cubic gallium phosphide (110) on a trigonal lanthanum oxysulfide (01-11) substrate | r2SCAN+rVV10 | work of separation: 0.75 J/m² | shortest distance across: 1.92 Å | interface dipole: 1.57 eV